Computed values

Crystal	Symmetry	System	Theory	Magnetization M [μB/atom]
B2 cobalt monosilicide	-	-0.5% uniaxial strain along [001]	LDA	0.24
Nb₂NiPt₉	P4/mmm, no. 123	-	r2SCAN	0.00
LiZnIn₃Bi₄	P4̄3m, no. 215	-	r²SCAN+rVV10	0.00
MgAl₂SiC₃	P2₁/c, no. 14	-	HSEsol	0.00